Simulation summary

Task: estimate the HSE06 with spin–orbit coupling result for electron transport in BaPdF4 (barium palladium fluoride) in I4/mcm, tetragonal.
Answer: thermopower at room temperature for a doping level of 1e+18 cm⁻³ -631 μV/K, thermopower at room temperature for a doping level of 1e+19 cm⁻³ -434 μV/K, thermopower at room temperature for a doping level of 1e+20 cm⁻³ -242 μV/K and thermopower at room temperature for a doping level of 1e+21 cm⁻³ -91 μV/K

Task: estimate the r2SCAN with spin–orbit coupling result for free holes in silver copper sulfide in Cmcm, orthorhombic (remark: The undoped crystal's own electrons and holes change the coefficient by 10 μV/K or more up to 10¹⁹ per cm³ at 600 K and up to 10²⁰ at 900 K, and the second set's often at heavier doping and lower temperature too. Those values, of which some even have their sign reversed, hang on the gap, and on giving electrons and holes the same relaxation time. r2SCAN usually makes a gap too narrow. HSE06 gives these bands a gap of 1.03 eV).
Answer: thermopower at room temperature for a doping level of 1e+18 cm⁻³ 457 μV/K, thermopower at room temperature for a doping level of 1e+19 cm⁻³ 264 μV/K, thermopower at room temperature for a doping level of 1e+20 cm⁻³ 102 μV/K and thermopower at room temperature for a doping level of 1e+21 cm⁻³ 50 μV/K